Fe2Rh6Pd (C2/m) / r2SCAN / Bader volume averaged over Fe sites: 10.1 Å³ / Bader volume averaged over Rh sites: 14.6 Å³ / Bader volume averaged over Pd sites: 14.7 Å³